At the DFT-r2SCAN level, V4CAs2N (P-3m1) shows a plasma frequency of 3.24 eV, a rms Fermi velocity of 2.73 ×10⁵ m/s, a resistivity times mean free path of 13.7 ×10⁻¹⁶ Ω m², a lowest plasma frequency of 3.13 eV, a highest plasma frequency of 3.44 eV and a resistivity times mean free path along best axis of 13.1 ×10⁻¹⁶ Ω m².